First-principles data

At the PBEsol level, HgLiNaTe2 (P-4m2, no. 115) shows a conventional cell volume of 150.7 Å³ and a number of atoms in the cell of 5.

At the PET-OMat-S (machine-learned potential) level, AlRh4Ti5 (P4/mmm, no. 123) shows a conventional cell volume of 152.6 Å³, a number of formula units Z of 1 and a volume per atom of 15.26 Å³.

At the MACE-MPA-0 (machine-learned potential) level, LiPdSn2 (Fm-3m) shows a conventional cell volume (16 atoms) of 316.4 Å³.

At the r2SCAN level, wurtzite SiGe (P63mc) shows a conventional cell volume of 85.79 Å³, a number of formula units Z of 2 and a volume per atom of 21.45 Å³.

At the PBEsol level, NiPt2PdSi4 (Pm, no. 6) shows a conventional cell volume of 112.5 Å³ and a number of formula units Z of 1.

At the r2SCAN level, Dy2Ti3O9 (Pnma) shows a conventional cell volume of 665.8 Å³ and a number of formula units Z of 4.

At the PBEsol level, AlYN2 (P4/mmm, no. 123) shows a conventional cell volume of 47.76 Å³, a number of atoms in the cell of 4 and a volume per atom of 11.94 Å³.

According to r2SCAN, black dioptase (CuSiO3) (R-3) has a conventional cell volume (hexagonal axes) of 1400 Å³ and a number of atoms in the cell of 90.